Calculated properties

monoclinic intermetallic La3Au2Ga4 [C2/m, no. 12] / DFT (r2SCAN) / energy above hull: 39 meV/atom / cohesive energy: 4.17 eV/atom / states at Fermi level: 0.50 per eV per atom / unenhanced Sommerfeld coefficient: 10.53 mJ/(mol K²) / density: 8.55 g/cm³ / formation energy with spin-orbit coupling: -0.854 eV/atom
orthorhombic iron boride (Fe3B4) [Immm, no. 71] / PBEsol+DMFT / electronic heat capacity coefficient γ: 45.717 mJ/(mol K²)
Fe2PdAl2B2 [Cmmm], -2.4% biaxial strain in the (001) plane, other dimensions held / PBEsol+DMFT / electronic heat capacity coefficient γ: 31.731 mJ/(mol K²)
L12 ZrIr3 [Pm-3m] / a learned potential, quasi-harmonic to first order, at constant pressure, on a structure that the potential relaxed and DFT didn't / heat capacity at constant pressure at 300 K by a learned potential: 96.4 J/(mol K)
a-Hf0.59Ta0.22Al0.19O2.015 / r2SCAN+rVV10 (remark: a learned potential made the glass) / vibrational entropy at 300 K: 2.27 k_B per atom / zero-point energy: 72.7 meV/atom
intermetallic TiAu2Al, (110) surface slab, ca. 9 Å thick, outermost aluminum exchanged for indium / PBEsol+DMFT / electronic heat capacity coefficient γ: 14.688 mJ/(mol K²)
tetragonal ThOSe [P4/nmm, no. 129] / r2SCAN+rVV10, harmonic / top of the phonon spectrum by r2SCAN: 566 cm⁻¹ / vibrational entropy at 298 K by r2SCAN: 90.3 J/(mol K) / most imaginary phonon (negative, or 0 if there is none) by r2SCAN: 0 cm⁻¹ / harmonic heat capacity per volume at 298 K by r2SCAN with dispersion forces: 1.951 MJ/(m³·K); vs experimental value: standard entropy = 93.5 J/(mol K) (PbFCl type, 298.15 K, calorimetry)
scheelite-type CaZnF4 / r2SCAN, harmonic / ratio of the lowest phonon gap's upper edge to its lower (1 if there is no gap) by r2SCAN: 1.02 / zero-point energy by r2SCAN: 47.5 meV per atom / vibrational entropy at 298 K by r2SCAN: 153.6 J/(mol K)
MoAu5 [P-62m], +1% biaxial strain in the (0001) plane / PBEsol+DMFT / electronic heat capacity coefficient γ: 21.762 mJ/(mol K²)
orthorhombic scandium yttrium nitride (Sc2YN3) [Pmmn, no. 59] / DFT (PBEsol) / mean linear thermal expansion coefficient at 300 K: 8.613 10⁻⁶/K / mean Grüneisen parameter at 300 K: 1.885 / heat capacity at constant pressure at 300 K: 120.06 J/(mol K) / entropy at 298.15 K: 107.10 J/(mol K)
trigonal intermetallic CoAu2NiIn [P3m1, no. 156] / PBEsol+DMFT / electronic heat capacity coefficient γ: 66.35 mJ/(mol K²)
tetragonal intermetallic Ti3RuCoCu [I4/mmm, no. 139], biaxial ε∥ = +1.5%, (001) plane / PBEsol+DMFT / electronic heat capacity coefficient γ: 22.998 mJ/(mol K²)